Compound	Space group	System	Theory	Electron work function [eV]
(010)-oriented monoclinic CuGa2Hf10Sb5 surface	Cm	-	r2SCAN+rVV10	4.29
MgTa3N4	P63/mmc	(0001) surface	r²SCAN	3.49